vdW-DF3-opt1 run on pyrite-type GeO2 finished: volume of the unit cell = 103.1 Å³, number of formula units Z = 4
PBEsol, at 300 K with vibrations, on the crystal relaxed again in that run on sphalerite ZnSe finished: volume of the unit cell = 180.2 Å³, number of atoms in the cell = 8
PET-MAD-S 1.6 (machine-learned potential) run on AgHg2BSe3S in #31 finished: volume of the unit cell (Z = 2) = 372.8 Å³
PBE run on PbAl2HfO6 in P4/mmm finished: volume of the unit cell (Z = 1) = 104.3 Å³, volume per atom = 10.43 Å³
PET-OMAD-S (machine-learned potential) run on beta-tin Ge finished: volume of the unit cell = 73.27 Å³, number of atoms in the cell = 4, volume per atom = 18.32 Å³
MACE-MPA-0 (machine-learned potential) run on Nb4ReMo in #10 finished: volume of the unit cell = 102.4 Å³, number of atoms in the cell = 6
rigid-ion Morse (force field) run on GeSiO4 in P321 finished: volume of the unit cell = 218.0 Å³, number of formula units Z = 2
r2SCANh run on Mg2In2Te5 in P-3m1 finished: volume of the unit cell (Z = 1) = 297.5 Å³
PBE run on InGa2PSb2 in Imm2 finished: volume of the unit cell = 347.8 Å³, number of atoms in the cell = 12
HSEsol run on AgGaSi2P4 in Pm finished: volume of the unit cell (8 atoms) = 154.0 Å³, volume per atom = 19.25 Å³
PBEsol run on Sc3InN4 in #12 finished: volume of the unit cell = 368.4 Å³, number of formula units Z = 4
PBEsol run on MnCo in #221 finished: volume of the unit cell (Z = 1) = 22.15 Å³
GAM run on Ba2SrMg2Sb4 in #12 finished: volume of the unit cell (Z = 2) = 645.8 Å³
r2SCAN+rVV10 run on Mg2ZnBeTe4 in #7 finished: volume of the unit cell = 465.0 Å³, number of formula units Z = 2
r2SCAN run on LaRu2AsN in #63 finished: volume of the unit cell = 323.4 Å³, number of atoms in the cell = 20
r2SCAN+rVV10 run on Cs3Tl2I3Br2 in I4/mmm finished: volume of the unit cell (Z = 2) = 1079 Å³
MACE-MPA-0 (machine-learned potential) run on Ti5Te4 in #87 finished: volume of the unit cell (18 atoms) = 391.5 Å³
r2SCAN run on LaMg4 in #71 finished: volume of the unit cell = 263.8 Å³, number of formula units Z = 2
HSE06 run on PbAlBHfSe6 in #146 finished: volume of the unit cell (hexagonal axes, Z = 3) = 789.1 Å³
PET-OMat-S (machine-learned potential) run on PbCdSTe in #123 finished: volume of the unit cell = 115.3 Å³, number of formula units Z = 1, volume per atom = 28.82 Å³
r2SCANh run on BaZnF4 in #36 finished: volume of the unit cell = 353.8 Å³, number of atoms in the cell = 24
revPBE+D3 run on B11 TiAu finished: volume of the unit cell (Z = 2) = 64.40 Å³, volume per atom = 16.10 Å³
r2SCAN run on ordered Zn0.5Hg0.5Se0.25Te0.75 in #8 finished: volume of the unit cell = 489.0 Å³, number of atoms in the cell = 16
r2SCAN run on Ni2AgIn2 in #127 finished: volume of the unit cell = 159.6 Å³, number of formula units Z = 2
r2SCAN run on Na2TiF6 in #146 finished: volume of the unit cell (hexagonal axes) = 389.6 Å³, number of atoms in the cell = 27
r2SCAN run on BaSrCl4 in #123 finished: volume of the unit cell = 184.2 Å³, number of formula units Z = 1, volume per atom = 30.70 Å³
PBEsol run on Rb2PdH6 in #225 finished: volume of the unit cell = 601.4 Å³, number of formula units Z = 4
r2SCAN run on Y2Sc2Ga2O in #139 finished: volume of the unit cell = 284.1 Å³, number of formula units Z = 2, volume per atom = 20.29 Å³
SevenNet-0 (machine-learned potential) run on SrRuO3 in #140 finished: volume of the unit cell = 250.9 Å³, number of atoms in the cell = 20
r2SCAN run on Mg2ScNbO6 in #123 finished: volume of the unit cell (10 atoms) = 125.2 Å³
rev-vdW-DF2 run on BiSnSbTe4 in #160 finished: volume of the unit cell (hexagonal axes, 21 atoms) = 699.9 Å³
PBE run on MnIn4 in Im-3m finished: volume of the unit cell (10 atoms) = 241.7 Å³